{"compound": "orthorhombic Co2InZr2", "space_group": "Cmmm", "method": "r2SCAN meta-GGA", "V_zz at the Zr nucleus [×10²¹ V/m²]": -3.88, "Zr quadrupolar asymmetry parameter η_Q": 0.29, "Zr NQCC (absolute value) [MHz]": 16.5, "highest pure quadrupole resonance frequency of zirconium [MHz]": 4.88, "V_zz at the Co nucleus [×10²¹ V/m²]": 3.63, "Co quadrupolar asymmetry parameter η_Q": 0.37}
{"compound": "monoclinic As2Au2KRb3", "space_group": "Pm", "method": "r2SCAN+rVV10", "V_zz at the K nucleus [×10²¹ V/m²]": -0.79, "K quadrupolar asymmetry parameter η_Q": 0.65, "K NQCC (absolute value) [MHz]": 1.15, "highest pure quadrupole resonance frequency of potassium [MHz]": 0.616}
{"compound": "tetragonal BiSY", "space_group": "P4/nmm", "method": "r2SCAN+rVV10", "V_zz at the Y nucleus [×10²¹ V/m²]": 2.89, "Y quadrupolar asymmetry parameter η_Q": 0.00, "V_zz at the Bi nucleus [×10²¹ V/m²]": -76.3, "Bi quadrupolar asymmetry parameter η_Q": 0.00, "Bi NQCC (absolute value) [MHz]": 779, "highest pure quadrupole resonance frequency of bismuth [MHz]": 130}
{"compound": "GdAu2O4", "space_group": "C2/c", "method": "r2SCAN meta-GGA", "V_zz at the Gd nucleus [×10²¹ V/m²]": -2.64, "Gd quadrupolar asymmetry parameter η_Q": 0.48, "Gd NQCC (absolute value) [MHz]": 81.0, "highest pure quadrupole resonance frequency of gadolinium [MHz]": 42.0}
{"compound": "orthorhombic C12H8Br2FeN4", "space_group": "Pnnm", "method": "r2SCAN+rVV10", "V_zz at the Fe nucleus [×10²¹ V/m²]": 20.2, "Fe quadrupolar asymmetry parameter η_Q": 0.42, "V_zz at the Br nucleus [×10²¹ V/m²]": -15.8, "Br quadrupolar asymmetry parameter η_Q": 0.19, "Br NQCC (absolute value) [MHz]": 118, "highest pure quadrupole resonance frequency of bromine [MHz]": 59.2}
{"compound": "Nd5Fe2B6", "space_group": "R-3m", "method": "r2SCAN meta-GGA", "V_zz at the Fe nucleus [×10²¹ V/m²]": 5.25, "Fe quadrupolar asymmetry parameter η_Q": 0.16, "V_zz at the B nucleus [×10²¹ V/m²]": 0.49, "B quadrupolar asymmetry parameter η_Q": 0.03, "B NQCC (absolute value) [MHz]": 0.477, "highest pure quadrupole resonance frequency of boron [MHz]": 0.239}
{"compound": "monoclinic CoCu2F9", "space_group": "C2/m", "method": "r2SCAN+U", "V_zz at the Cu nucleus [×10²¹ V/m²]": -0.96, "Cu quadrupolar asymmetry parameter η_Q": 0.08, "Cu NQCC (absolute value) [MHz]": 5.12, "highest pure quadrupole resonance frequency of copper [MHz]": 2.56, "V_zz at the Co nucleus [×10²¹ V/m²]": 23.1, "Co quadrupolar asymmetry parameter η_Q": 0.11}
{"compound": "orthorhombic C7W2Y5", "space_group": "Cmmm", "method": "r2SCAN meta-GGA", "V_zz at the W nucleus [×10²¹ V/m²]": -41.8, "W quadrupolar asymmetry parameter η_Q": 0.67}
{"compound": "orthorhombic CrRu5Ta6", "space_group": "Cmmm", "method": "r2SCAN meta-GGA", "V_zz at the Cr nucleus [×10²¹ V/m²]": 0.21, "Cr quadrupolar asymmetry parameter η_Q": 0.28, "Cr NQCC (absolute value) [MHz]": 0.778, "highest pure quadrupole resonance frequency of chromium [MHz]": 0.394}
{"compound": "Bi2(SO4)3", "space_group": "C2/c", "method": "r2SCAN meta-GGA", "V_zz at the Bi nucleus [×10²¹ V/m²]": 12.5, "Bi quadrupolar asymmetry parameter η_Q": 0.13, "Bi NQCC (absolute value) [MHz]": 127, "highest pure quadrupole resonance frequency of bismuth [MHz]": 21.2}
{"compound": "cubic N12P6Pb4S", "space_group": "I-43m", "method": "r2SCAN meta-GGA", "V_zz at the Pb nucleus [×10²¹ V/m²]": -15.2, "Pb quadrupolar asymmetry parameter η_Q": 0.00, "V_zz at the P nucleus [×10²¹ V/m²]": -1.22, "P quadrupolar asymmetry parameter η_Q": 0.00, "V_zz at the N nucleus [×10²¹ V/m²]": 6.09, "N quadrupolar asymmetry parameter η_Q": 0.17}
{"compound": "rhombohedral Cr3FeO8Zn2", "space_group": "R-3m", "method": "r2SCAN+U", "V_zz at the Cr nucleus [×10²¹ V/m²]": 0.74, "Cr quadrupolar asymmetry parameter η_Q": 0.60, "Cr NQCC (absolute value) [MHz]": 2.70, "highest pure quadrupole resonance frequency of chromium [MHz]": 1.43}
{"compound": "Nb6RuAl", "space_group": "Pm-3", "method": "r2SCAN meta-GGA", "V_zz at the Nb nucleus [×10²¹ V/m²]": 11.1, "Nb quadrupolar asymmetry parameter η_Q": 0.62, "Nb NQCC (absolute value) [MHz]": 86.0, "highest pure quadrupole resonance frequency of niobium [MHz]": 13.9, "V_zz at the Ru nucleus [×10²¹ V/m²]": 0.00, "V_zz at the Al nucleus [×10²¹ V/m²]": 0.00}
{"compound": "trigonal F6MnRbSc", "space_group": "P312", "method": "r2SCAN+U", "V_zz at the F nucleus [×10²¹ V/m²]": 2.78, "F quadrupolar asymmetry parameter η_Q": 0.81}
{"compound": "triclinic K4MnMo3O12", "space_group": "P-1", "method": "r2SCAN+U", "V_zz at the Mn nucleus [×10²¹ V/m²]": 4.81, "Mn quadrupolar asymmetry parameter η_Q": 0.78, "Mn NQCC (absolute value) [MHz]": 38.4, "highest pure quadrupole resonance frequency of manganese [MHz]": 10.5}
{"compound": "monoclinic CaLaSb4Y2", "space_group": "P2/m", "method": "r2SCAN+rVV10", "V_zz at the Ca nucleus [×10²¹ V/m²]": -0.09, "Ca quadrupolar asymmetry parameter η_Q": 0.43, "Ca NQCC (absolute value) [MHz]": 0.085, "highest pure quadrupole resonance frequency of calcium [MHz]": 0.018, "V_zz at the La nucleus [×10²¹ V/m²]": 0.65, "La quadrupolar asymmetry parameter η_Q": 0.06}
{"compound": "monoclinic BiO2SeY", "space_group": "P21/m", "method": "r2SCAN meta-GGA", "V_zz at the Se nucleus [×10²¹ V/m²]": 3.43, "Se quadrupolar asymmetry parameter η_Q": 0.82}
{"compound": "orthorhombic F6HfSr", "space_group": "Cmme", "method": "r2SCAN meta-GGA", "V_zz at the Sr nucleus [×10²¹ V/m²]": 5.01, "Sr quadrupolar asymmetry parameter η_Q": 0.33, "Sr NQCC (absolute value) [MHz]": 37.0, "highest pure quadrupole resonance frequency of strontium [MHz]": 6.11, "V_zz at the Hf nucleus [×10²¹ V/m²]": 21.2, "Hf quadrupolar asymmetry parameter η_Q": 0.06}
{"compound": "tetragonal Li2O", "space_group": "P42/mnm", "method": "r2SCAN meta-GGA", "V_zz at the Li nucleus [×10²¹ V/m²]": 0.51, "Li quadrupolar asymmetry parameter η_Q": 0.23, "Li NQCC (absolute value) [MHz]": 0.494, "highest pure quadrupole resonance frequency of lithium [MHz]": 0.249, "V_zz at the O nucleus [×10²¹ V/m²]": -2.50, "O quadrupolar asymmetry parameter η_Q": 0.30}
{"compound": "Y2Ni3PdP4", "space_group": "P-4m2", "method": "r2SCAN meta-GGA", "V_zz at the Y nucleus [×10²¹ V/m²]": -0.77, "Y quadrupolar asymmetry parameter η_Q": 0.07}
{"compound": "monoclinic Au3Bi2Sb2", "space_group": "C2/m", "method": "r2SCAN+rVV10", "V_zz at the Bi nucleus [×10²¹ V/m²]": -19.6, "Bi quadrupolar asymmetry parameter η_Q": 0.63, "Bi NQCC (absolute value) [MHz]": 200, "highest pure quadrupole resonance frequency of bismuth [MHz]": 32.2, "V_zz at the Sb nucleus [×10²¹ V/m²]": 9.09, "Sb quadrupolar asymmetry parameter η_Q": 0.20}
{"compound": "Y2Cu2B2CN", "space_group": "P4mm", "method": "r2SCAN meta-GGA", "V_zz at the Cu nucleus [×10²¹ V/m²]": -1.49, "Cu quadrupolar asymmetry parameter η_Q": 0.79, "Cu NQCC (absolute value) [MHz]": 7.91, "highest pure quadrupole resonance frequency of copper [MHz]": 4.34, "V_zz at the C nucleus [×10²¹ V/m²]": -3.13, "C quadrupolar asymmetry parameter η_Q": 0.00}
{"compound": "tetragonal Fr2O7SrTa2", "space_group": "I4/mmm", "method": "r2SCAN meta-GGA", "V_zz at the Fr nucleus [×10²¹ V/m²]": 26.1, "Fr quadrupolar asymmetry parameter η_Q": 0.00, "V_zz at the Sr nucleus [×10²¹ V/m²]": 0.27, "Sr quadrupolar asymmetry parameter η_Q": 0.00, "Sr NQCC (absolute value) [MHz]": 2.01, "highest pure quadrupole resonance frequency of strontium [MHz]": 0.334}
{"compound": "W3Ga", "space_group": "Pm-3n", "method": "r2SCAN meta-GGA", "V_zz at the W nucleus [×10²¹ V/m²]": -0.77, "W quadrupolar asymmetry parameter η_Q": 0.00, "V_zz at the Ga nucleus [×10²¹ V/m²]": 0.00}